Task: estimate the DFT (r2SCAN) result for orthorhombic LaCo2Ga (space group Pmma) (remark: the magnetic order is undecided).
Answer: largest atomic moment 1.77 μB, magnetisation 0.00 T, size of the spin polarisation at Fermi level 0.00 % and lead of parallel spins over the best other order -1 meV per magnetic atom

Q: What does hybrid DFT (HSE06) give for orthorhombic In2Ga3Al2Sb7 (space group Imm2)?
A: The theoretical widest gap near the Fermi level is 0.816 eV and the theoretical gap between filled and empty levels is 0.816 eV.